First-principles data

| formula | space group | theory | result |
|---|---|---|---|
| GaLuO3 | R3c | MACE-MPA-0 (machine-learned potential) | unit cell volume (hexagonal axes, 30 atoms) 347.4 Å³; volume per atom 11.58 Å³ |
| Sr2F3Cl | R3m | SevenNet-0 (machine-learned potential) | cell volume (hexagonal axes, Z = 3) 371.2 Å³ |
| Ga6HfSc | P4/mmm | MS2 | unit-cell volume 133.3 Å³; number of formula units Z 1 |
| Al2TiYO6 | R3 | r²SCAN | cell volume (hexagonal axes, Z = 3) 308.2 Å³ |
| CuAuRb2Se2 | C2/m | PET-MAD-S 1.6 (machine-learned potential) | conventional cell volume 411.7 Å³; number of formula units Z 2; volume per atom 34.31 Å³ |
| Sr2MgZn2Sn2P4O16 | P1 | r²SCAN | unit cell volume 400.7 Å³; number of formula units Z 1 |
| CSi5N8 | F-43m | GGA-PBEsol | unit cell volume (56 atoms) 433.8 Å³ |
| β-LiPb | Pm-3m | GGA-PBEsol | conventional cell volume 43.04 Å³; number of formula units Z 1 |
| Co6Pd | C2/m | GGA-PBEsol | unit-cell volume 154.7 Å³; number of atoms in the cell 14 |
| SrPbO3 | Pm-3m | GGA-PBE | cell volume V (Z = 1) 79.02 Å³ |
| MoMnSc2O6 | R3 | PET-OMat-S (machine-learned potential) | conventional cell volume (hexagonal axes, Z = 3) 362.4 Å³ |
| ZnCd3Se3Te | Cm | Stillinger-Weber (force field) | unit cell volume (16 atoms) 445.4 Å³ |